Computed values

Q: What does r²SCAN give for CoTa₂B₂ (P4/mbm, tetragonal)?
A: The electrons per atom (filled shells, Ta 5d) is 4.0, the band centre from the Fermi level (filled shells, Ta 5d) is -3.78 eV, the electrons per atom (filled shells, Co 3d) is 7.6, the band centre from the Fermi level (filled shells, Co 3d) is -3.31 eV, the electrons per atom (filled shells, B 2p) is 2.7 and the band centre from the Fermi level (filled shells, B 2p) is -4.56 eV.

Task: estimate the r²SCAN result for PdAgSbO₄ (Imma, orthorhombic).
Answer: field gradient Vzz (Ag) -6.98 ×10²¹ V/m², field gradient's asymmetry (Ag) 0.00, field gradient Vzz (Sb) -9.15 ×10²¹ V/m², field gradient's asymmetry (Sb) 0.34, quadrupole coupling size (Sb) 120 MHz and highest NQR line (Sb) 35.2 MHz

Q: What does r2SCAN + SOC give for CuAgO₂ (C2/m, monoclinic) (remark: The undoped crystal's own electrons and holes change the coefficient by 10 μV/K or more up to 10²⁰ per cm³ at 300 K, up to 10²¹ at 600 K and up to 10²¹ at 900 K, and the second set's often at heavier doping and lower temperature too. Those values, of which some even have their sign reversed, hang on the overlap, and on giving electrons and holes the same relaxation time. r2SCAN can close a real gap. HSE06 gives these bands a gap of 0.83 eV)?
A: The undoped Seebeck coefficient (300 K) is -21 μV/K, the undoped Seebeck coefficient (600 K) is -20 μV/K and the undoped Seebeck coefficient (900 K) is -21 μV/K.

Task: estimate the r²SCAN result for Zn₂Pt₂YBa (P3̄m1, trigonal).
Answer: mean Bader charge (Ba) 1.29 e, mean Bader charge (Y) 1.77 e, mean Bader charge (Pt) -1.54 e and mean Bader charge (Zn) 0.01 e

Q: What does r2SCAN+U+rVV10 give for Mn₂Rb₃I₂Cl₅ (I4/mmm, tetragonal)?
A: The distance to the next valence band of its spin is 0.00 eV.

Q: What does HSE06, as a correction to r2SCAN+rVV10 give for the (010) surface of Rb2LiAlAs2 (Ibam)?
A: The surface ionisation energy by HSE06 is 1.84 eV and the surface electron affinity by HSE06 at the most stable face is -0.67 eV.

Task: estimate the HSE result for Rb3Ag2NiCl9 (P-3m1).
Answer: calculated band gap 0.00 eV

Q: What does r²SCAN give for Co₂Fe₆N (I4/mmm, tetragonal)?
A: The quadrupole coupling size (N) is 1.24 MHz and the highest NQR line (N) is 0.932 MHz.